Computed values

LDA predicts that a Ga_P⁰ center (next to 2 Al and 2 Ga) in GaAl₅P₃Sb₃ in No. 1 (24 atoms/cell) has a mean outward shift of the defect site's first shell of neighbours of 0.012 Å and a largest shift of a host atom of 0.146 Å. PBEsol predicts that an Al_Ga⁰ center in GaAl₂As₃ in No. 119 (30 atoms/cell) has a mean outward shift of the defect site's first shell of neighbours of -0.006 Å and a largest shift of a host atom of 0.006 Å. PBE+D3(BJ) gives a Se_W⁰ center in NbWS₂Se₂ in No. 156 (24 atoms/cell) a mean outward shift of the defect site's first shell of neighbours of 0.103 Å and a largest shift of a host atom of 0.177 Å. PBEsol predicts that a neutral Y vacancy in LaYSi in I4/mmm (30-atom cell) has a mean outward shift of the defect site's first shell of neighbours of -0.151 Å and a largest shift of a host atom of 0.595 Å. PBEsol gives a Cu_Al⁰ center (next to 6 Cu and 2 Ru) in RuCuAl₂ in No. 38 (24 atoms/cell) a mean outward shift of the defect site's first shell of neighbours of -0.008 Å and a largest shift of a host atom of 0.069 Å. r2SCAN predicts that a v_Te⁰ center (site 2 of 2) in Mg₅Se₂Te₃ in No. 12 (40 atoms/cell) has a mean outward shift of the defect site's first shell of neighbours of -0.008 Å and a largest shift of a host atom of 0.136 Å. PBEsol predicts that a neutral Si vacancy in Ni3Si in P4/mmm (under +2% of biaxial strain in the (001) plane, 32-atom cell) has a mean outward shift of the defect site's first shell of neighbours of 0.011 Å and a largest shift of a host atom of 0.077 Å. r2SCAN predicts that a Co_Al⁰ center (next to 6 Al, 4 Co and 4 Ir) in IrCoCuAl₃ in No. 99 (24 atoms/cell) has a mean outward shift of the defect site's first shell of neighbours of -0.005 Å and a largest shift of a host atom of 0.044 Å. PBEsol predicts that a neutral Si vacancy in CaPd2Si2 in I4/mmm (25-atom cell) has a mean outward shift of the defect site's first shell of neighbours of 0.058 Å and a largest shift of a host atom of 0.123 Å. PBEsol gives a Cd_Te⁰ center in Cd₂TeSe in No. 21 (-3.6% biaxial strain in the (110) plane (cubic {100}), 32-atom supercell) a mean outward shift of the defect site's first shell of neighbours of -0.153 Å and a largest shift of a host atom of 0.839 Å.